compound  space group  functional  result
monoclinic Hg₂Cd₂ZnTe₅(421̄)  C2  r²SCAN+rVV10  specific surface energy 0.34 J m⁻²
cubic SrO  Pm3̄m  r2SCAN  electron polaron coupling constant α 2.74; electron polaron binding energy 162 meV; conduction-band polaron mass 1.1 mₑ; mean energy of the longitudinal polar phonons 57 meV